Simulation summary

Crystal	Symmetry	Theory	Remark	Result
Be₂Ge₂SbAs₃	C2	r²SCAN	-	volume of the conventional unit cell 337.8 Å³; number of atoms in the cell 16
SnAlV₂Ta₂	C2/m	OFR2	-	unit cell volume (Z = 2) 193.6 Å³
AlGa₃V₁₂	Pmmm	r²SCAN	-	unit cell volume 221.8 Å³; number of formula units Z 1
Nb₃TiO₆	P6₃22	r²SCAN	-	cell volume (Z = 2) 231.0 Å³
RuSc₃C₄	Immm	r²SCAN	-	unit cell volume 184.1 Å³; number of formula units Z 2
Al4P2AsSb	R3m	r2SCAN+D4	-	unit cell volume (hexagonal axes) 550.7 Å³; number of formula units Z 3
InSc₂BiN₄	P4/mmm	PET-OMat-S (machine-learned potential)	-	unit cell volume (8 atoms) 107.3 Å³
SrC₂-II	C2/c	PET-OMat-S (machine-learned potential)	-	cell volume 233.7 Å³; number of formula units Z 4
SnZnTl₂S₄	I4̄2m	r2SCAN+rVV10	-	unit cell volume 388.5 Å³; number of atoms in the cell 16
In₂Sr₂O₅	C2/m	HSE06	-	cell volume V 265.2 Å³; number of atoms in the cell 18
MnP-type CrAs	-	rev-vdW-DF2	-	unit-cell volume (8 atoms) 120.9 Å³; volume per atom 15.11 Å³
Cr₃CsS₅	C2/m	PBE	-	unit cell volume 735.5 Å³; number of formula units Z 4; volume per atom 20.43 Å³
MgSc₂S	R3̄m	r²SCAN	-	volume of the unit cell (hexagonal axes, 12 atoms) 258.0 Å³
Mn8Co	I4/mmm	r²SCAN	-	conventional cell volume 253.1 Å³; number of formula units Z 2
ScFeLa₂O₆	P4/mmm	CHGNet 0.3.0 (machine-learned potential)	-	cell volume (10 atoms) 129.6 Å³
Ti₃Hf₂N₅	I4/mmm	PBEsol	-	unit cell volume 205.2 Å³; number of formula units Z 2
MnCu5Ge2	Amm2	PBEsol	not the ground state	volume of the conventional unit cell (Z = 2) 198.0 Å³
PtNiTe4	P2/m	r2SCAN+D3(BJ)	-	unit cell volume 142.0 Å³; number of atoms in the cell 6
OsMoTa₂	Fm3̄m	r²SCAN	-	volume of the conventional unit cell (Z = 4) 259.0 Å³
AuMgSrSiGe	C222₁	r²SCAN	-	unit cell volume 421.7 Å³; number of formula units Z 4
Bi₂Sb₂Se₃Te₃	Pm	r²SCAN	-	cell volume (10 atoms) 316.6 Å³
NiPtBa₄	C2/m	HSE06	-	unit cell volume (Z = 2) 543.1 Å³
Hg₂Mg	I4/mmm	r²SCAN	-	volume of the conventional unit cell (Z = 2) 130.1 Å³
Hf2Ti4PdSb	Pm	PET-OMat-S (machine-learned potential)	-	conventional cell volume 146.7 Å³; number of atoms in the cell 8; volume per atom 18.34 Å³
TiZrPb₂O₆	P4/mmm	PBE	-	unit cell volume 136.3 Å³; number of atoms in the cell 10
BiSCl	Pnma	optB86b-vdW	-	conventional cell volume 328.8 Å³; number of atoms in the cell 12; volume per atom 27.40 Å³
AlB2-type MgB2	P6/mmm	PBEsol	-	unit cell volume 28.45 Å³; number of atoms in the cell 3; volume per atom 9.482 Å³
Bi2Sn3Se6	Cmcm	optB86b-vdW	-	cell volume (44 atoms) 1246 Å³; volume per atom 28.31 Å³
TiHgCu₂SSe₃	Cm	SevenNet-l3i5+D3(BJ) (machine-learned potential)	-	unit cell volume 357.2 Å³; number of atoms in the cell 16
double perovskite NbLuBa₂O₆	-	HSE06	-	unit cell volume (Z = 4) 587.6 Å³
olivine-type Mg₂SiS₄	-	HSE06	-	volume of the conventional unit cell 560.3 Å³; number of formula units Z 4; volume per atom 20.01 Å³
Sc₃S₄	C2/m	SevenNet-l3i5 (machine-learned potential)	-	cell volume V 286.7 Å³; number of atoms in the cell 14